Calculated properties

ruthenium platinum phosphide (RuPtP) (space group F-43m, No. 216) / SCAN / near-Fermi-level density of states (DOS, window half-width ≈ 0.2 eV): 0.311 states/eV per atom / average v_F: 9.368 10⁵ m/s
lithium calcium iridium chloride (Li2CaIrCl8) (space group P-1, No. 2) / r2SCAN+rVV10 / calculated lowest direct bandgap: 0.50 eV
ordered Mg0.4Hg0.2Zn0.4Se (space group I-4m2, No. 119), holes / r2SCAN with spin–orbit coupling / Seebeck coefficient α for a doping density of 1e+18/cm³ at 300 K: 528 μV/K / Seebeck coefficient α for a doping density of 1e+19/cm³ at 300 K: 336 μV/K / Seebeck coefficient α for a doping density of 1e+20/cm³ at 300 K: 173 μV/K / Seebeck coefficient α for a doping density of 1e+21/cm³ at 300 K: 49 μV/K
zinc lead hydride (ZnPbH6) (space group R-3m, No. 166) / PET-OMat-S (machine-learned potential) / mean atomic volume: 9 Å^3/atom
Mg3Ge6P8 (space group P4332, No. 212) / r2SCAN / dE_g/dP: -5.5 meV/GPa / calculated slope of E_g versus the natural logarithm of volume: 0.28 eV / calculated slope of the minimum direct gap vs. ln(V/V_0): 0.03 eV / B: 51.8 GPa
KNa2Au3SbP (space group R3m, No. 160), -1.6% equibiaxial strain in (0001) / PBEsol / lowest Γ-point phonon frequency excluding acoustic modes (imaginary reported as negative): 42.54 cm⁻¹
K3ReCl2F6 (space group C2/m) / r2SCAN / E_hull: 58 meV per atom / E_coh per atom: 3.97 eV/atom / D_calc: 3.39 g cm⁻³ / DFT+SOC formation energy: -2.468 eV/atom
Co-Pd-Al compound CoPd3Al6 (space group P3m1, No. 156) / r2SCAN / Co 3d electron count per atom (filled states): 8.1 / occupied Co 3d band center relative to the Fermi level: -1.36 eV / Pd 4d electron count per atom (filled states): 9.3 / occupied Pd 4d band center relative to the Fermi level: -4.24 eV / Al 3p electron count per atom (filled states): 2.1 / occupied Al 3p band center relative to the Fermi level: -3.58 eV
Ba-Ca-La-In compound BaCa2LaIn4 (space group R-3m, No. 166) / r2SCAN / mean imaginary dielectric constant ε₂ due to interband transitions at wavelengths of 800 to 2500 nm: 25
KNaGe2As2 (space group P3m1), (11-20) surface, 3.8 Å film / HSE06 / surface ionization potential: 3.5 eV
La-Zn-Sn compound LaZnSn (space group P63/mmc, No. 194) / r2SCAN / total e–ph coupling constant: 0.11 / relative contribution of the three lowest phonon branches to λ: 13 % / superconducting critical temperature T_c: 0.00 K / superconducting Tc from anisotropic theory: 0.00 K / phonon-enhanced Sommerfeld coefficient: 1.2 mJ/(K² mol of formula units) / spin-summed Fermi-level DOS: 0.15 per eV per atom
Mo4Cr2Al3C3 (space group C2/c) / r2SCAN / plasma frequency ω_p: 2.47 eV / r.m.s. Fermi speed: 2.69 ×10⁵ m/s / ρ·λ: 23.8 ×10⁻¹⁶ Ω m² / smallest principal plasma frequency: 2.01 eV / maximum plasma frequency: 2.76 eV / resistivity × MFP along the best axis: 21.0 ×10⁻¹⁶ Ω m²
Sr-Cu-Ga-Sn compound Sr2Cu4Ga3Sn (space group P-4m2, No. 115) / r2SCAN / average Bader volume per Sr atom: 18.6 Å3 / average Bader volume per Cu atom: 18.2 Å3 / average Bader volume per Ga atom: 20.1 Å3 / average Bader volume per Sn atom: 25.0 Å3
erbium yttrium copper oxide (ErYCu2O4) (space group P-3m1, No. 164) / HSE06 (remark: 4f levels left out) / calculated bandgap energy: 4.0 eV
Pb4SeCl6 (space group Cm, No. 8) / r2SCAN+rVV10 / energy offset between the first and second valence bands: 0.19 eV
B2 W0.5Mo0.5 / r2SCAN / energy below which phonons contribute half of the electrical resistivity at 77 K: 21 meV